At the DFT-r2SCAN level, Pd8AlSb2 in Immm shows an energy above hull of 33 meV/atom, a cohesive energy of 4.28 eV/atom, a states at Fermi level of 0.31 per eV per atom, an unenhanced Sommerfeld coefficient of 7.9 mJ/(mol K²), a density of 10.36 g/cm³ and a formation energy with spin-orbit coupling of -0.498 eV/atom. According to DFT-r2SCAN, LaYAl2 in Imm2 has an energy above hull of 83 meV/atom, a cohesive energy of 4.20 eV/atom, a states at Fermi level of 0.46 per eV per atom, an unenhanced Sommerfeld coefficient of 4.36 mJ/(mol K²) and a density of 4.55 g/cm³. According to DFT-r2SCAN, Ti6PdN in P-1 has an energy above hull of 86 meV/atom, a cohesive energy of 5.26 eV/atom, a states at Fermi level of 0.85 per eV per atom, an unenhanced Sommerfeld coefficient of 15.92 mJ/(mol K²) and a density of 5.60 g/cm³. At the DFT-r2SCAN level, NiPdCu2 in P4/mmm shows an energy above hull of 88 meV/atom, a cohesive energy of 4.13 eV/atom, a states at Fermi level of 0.63 per eV per atom, an unenhanced Sommerfeld coefficient of 5.92 mJ/(mol K²) and a density of 9.95 g/cm³. According to DFT-r2SCAN, TaRuIrPt in Pmmm has an energy above hull of 1 meV/atom, a cohesive energy of 7.41 eV/atom, a states at Fermi level of 0.36 per eV per atom, an unenhanced Sommerfeld coefficient of 3.40 mJ/(mol K²), a density of 18.7 g/cm³ and a formation energy with spin-orbit coupling of -0.648 eV/atom. According to DFT-r2SCAN, LaScP in P4/nmm has an energy above hull of 41 meV/atom, a cohesive energy of 4.96 eV/atom, a states at Fermi level of 0.40 per eV per atom, an unenhanced Sommerfeld coefficient of 2.85 mJ/(mol K²) and a density of 5.01 g/cm³. At the DFT-r2SCAN level, V2Rh2Au in P4/mbm shows an energy above hull of 81 meV/atom, a cohesive energy of 5.01 eV/atom, a states at Fermi level of 0.77 per eV per atom, an unenhanced Sommerfeld coefficient of 9.05 mJ/(mol K²), a density of 11.42 g/cm³ and a formation energy with spin-orbit coupling of -0.283 eV/atom. According to r2SCAN+rVV10, KCu2PdBr8 in P-1 has an energy above hull of 93 meV/atom, a cohesive energy of 2.71 eV/atom, a states at Fermi level of 0.33 per eV per atom, an unenhanced Sommerfeld coefficient of 9.2 mJ/(mol K²) and a density of 4.34 g/cm³. According to DFT-r2SCAN, La4SnCSb in Cmcm has an energy above hull of 54 meV/atom, a cohesive energy of 4.99 eV/atom, a states at Fermi level of 0.52 per eV per atom, an unenhanced Sommerfeld coefficient of 8.61 mJ/(mol K²), a density of 6.12 g/cm³ and a formation energy with spin-orbit coupling of -0.827 eV/atom. According to DFT-r2SCAN, TaNb14Ge in P4/mmm has an energy above hull of 47 meV/atom, a cohesive energy of 6.42 eV/atom, a states at Fermi level of 1.20 per eV per atom, an unenhanced Sommerfeld coefficient of 45.3 mJ/(mol K²), a density of 9.02 g/cm³ and a formation energy with spin-orbit coupling of -0.051 eV/atom. According to DFT-r2SCAN, Ba2PdZn4Si3 in P-4m2 has an energy above hull of 76 meV/atom, a cohesive energy of 3.19 eV/atom, a states at Fermi level of 0.24 per eV per atom, an unenhanced Sommerfeld coefficient of 5.7 mJ/(mol K²) and a density of 5.88 g/cm³. According to DFT-r2SCAN, Y13Al2 in P-1 has an energy above hull of 103 meV/atom, a cohesive energy of 4.08 eV/atom, a states at Fermi level of 0.91 per eV per atom, an unenhanced Sommerfeld coefficient of 32.4 mJ/(mol K²) and a density of 4.33 g/cm³. According to DFT-r2SCAN, FePt2Be in P4/mmm has an energy above hull of 0.0 meV/atom, a cohesive energy of 5.53 eV/atom, a states at Fermi level of 0.34 per eV per atom, an unenhanced Sommerfeld coefficient of 3.20 mJ/(mol K²), a density of 14.96 g/cm³ and a formation energy with spin-orbit coupling of -0.556 eV/atom. At the DFT-r2SCAN level, Ba3Ni2Ga9 in Immm shows an energy above hull of 112 meV/atom, a cohesive energy of 3.34 eV/atom, a states at Fermi level of 0.39 per eV per atom, an unenhanced Sommerfeld coefficient of 13.0 mJ/(mol K²) and a density of 6.27 g/cm³. According to DFT-r2SCAN, Ag2SbS3 in Immm has an energy above hull of 46 meV/atom, a cohesive energy of 3.03 eV/atom, a states at Fermi level of 0.38 per eV per atom, an unenhanced Sommerfeld coefficient of 5.40 mJ/(mol K²), a density of 6.03 g/cm³ and a formation energy with spin-orbit coupling of -0.164 eV/atom. At the DFT-r2SCAN level, TmV6Sn6 in P6/mmm (remark: 4f levels left out) shows an energy above hull of 0.0 meV/atom, a states at Fermi level of 0.30 per eV per atom, an unenhanced Sommerfeld coefficient of 9.2 mJ/(mol K²), a density of 8.29 g/cm³ and a formation energy with spin-orbit coupling of -0.254 eV/atom. According to DFT-r2SCAN, NbPdPt in Cmcm has an energy above hull of 0.0 meV/atom, a cohesive energy of 6.06 eV/atom, a states at Fermi level of 0.47 per eV per atom, an unenhanced Sommerfeld coefficient of 3.33 mJ/(mol K²), a density of 13.95 g/cm³ and a formation energy with spin-orbit coupling of -0.644 eV/atom. According to DFT-r2SCAN, WFe3Ir4 in C2/m has an energy above hull of 88 meV/atom, a cohesive energy of 6.48 eV/atom, a states at Fermi level of 0.61 per eV per atom, an unenhanced Sommerfeld coefficient of 11.60 mJ/(mol K²), a density of 16.94 g/cm³ and a formation energy with spin-orbit coupling of -0.173 eV/atom. According to DFT-r2SCAN, TiCo8 in I4/mmm has an energy above hull of 43 meV/atom, a cohesive energy of 4.77 eV/atom, a states at Fermi level of 0.69 per eV per atom, an unenhanced Sommerfeld coefficient of 14.49 mJ/(mol K²) and a density of 8.51 g/cm³. At the r2SCAN+rVV10 level, HgOsO4 in C2/c shows an energy above hull of 97 meV/atom, a cohesive energy of 4.27 eV/atom, a states at Fermi level of 0.39 per eV per atom, an unenhanced Sommerfeld coefficient of 5.46 mJ/(mol K²), a density of 6.80 g/cm³ and a formation energy with spin-orbit coupling of -0.806 eV/atom. According to DFT-r2SCAN, Sc4SiPTe2 in P2/m has an energy above hull of 31 meV/atom, a cohesive energy of 4.92 eV/atom, a states at Fermi level of 0.33 per eV per atom, an unenhanced Sommerfeld coefficient of 6.24 mJ/(mol K²), a density of 4.56 g/cm³ and a formation energy with spin-orbit coupling of -1.331 eV/atom. According to DFT-r2SCAN, Ti2Rh5Sn in Pbam has an energy above hull of 0.0 meV/atom, a cohesive energy of 5.77 eV/atom, a states at Fermi level of 0.38 per eV per atom, an unenhanced Sommerfeld coefficient of 7.12 mJ/(mol K²), a density of 10.25 g/cm³ and a formation energy with spin-orbit coupling of -0.787 eV/atom. At the DFT-r2SCAN level, La2PdPtAu in P21/m shows an energy above hull of 99 meV/atom, a cohesive energy of 5.16 eV/atom, a states at Fermi level of 0.64 per eV per atom, an unenhanced Sommerfeld coefficient of 7.55 mJ/(mol K²), a density of 10.68 g/cm³ and a formation energy with spin-orbit coupling of -0.939 eV/atom. At the DFT-r2SCAN level, V2Ir9Cu in P4/mmm shows an energy above hull of 46 meV/atom, a cohesive energy of 6.77 eV/atom, a states at Fermi level of 0.67 per eV per atom, an unenhanced Sommerfeld coefficient of 18.8 mJ/(mol K²), a density of 19.01 g/cm³ and a formation energy with spin-orbit coupling of -0.323 eV/atom.